{"formula": "Sr2PdCu4Ge3", "sg": "P-4m2", "xc": "r2SCAN", "energy above the hull (EAH) [meV/atom]": 88, "energy of cohesion [eV per atom]": 3.85, "electronic DOS g(EF) [per eV per atom]": 0.39, "bare linear specific-heat coefficient γb [mJ/(mol K²)]": 9.2, "crystallographic density Dx [g/cm3]": 6.83}